Q: What does DFT (PBEsol) give for L12 Ni3Pt in Pm-3m, no. 221?
A: The cell volume V (Z = 1) is 46.68 Å³.

Task: estimate the hybrid DFT (HSE06) result for Cd3MgSe4 in P3m1, no. 156.
Answer: volume of the unit cell 226.8 Å³ and number of formula units Z 1

Task: estimate the hybrid DFT (HSE06) result for potassium metaborate in Cmc21, no. 36.
Answer: volume of the conventional unit cell 235.4 Å³ and number of formula units Z 4

Q: What does DFT (PBEsol) give for Mg2SSe in Pmn21?
A: The conventional cell volume is 194.1 Å³ and the number of atoms in the cell is 8.